First-principles data

With HSE06 hybrid DFT, we obtain for rocksalt scandium monosulphide (uniaxial [001] strain of -1.5%) a lowest optical phonon frequency at Γ (imaginary shown as negative) of 323.0 cm⁻¹.